Calculated properties

AuF in Pnma (at 600 K) was studied in r²SCAN+rVV10, where its median mean free path Λ of thermal energy carriers equals 10 nm, its κ-weighted median phonon speed equals 1.8 km/s and its κ-weighted median phonon relaxation time equals 4.8 ps.
NiOBr in P4/nmm, #129 was studied in r²SCAN+U+rVV10, where its intensity reflection coefficient at 450 nm equals 66 %, its intensity reflection coefficient at 550 nm equals 68 %, its intensity reflection coefficient at 633 nm equals 69 % and its intensity reflection coefficient at 650 nm equals 69 %.